non-crystalline O-Al (40 at.% Al, balance O), selenium atom occupying an oxygen site, arithmetic mean over sites; HSE06 (remark: this method missed its lab check; a learned potential made the glass; often inside a band); vertical level above valence band (charge +1 to +2) -0.39 eV; vertical level below conduction band (charge +1 to +2) 5.85 eV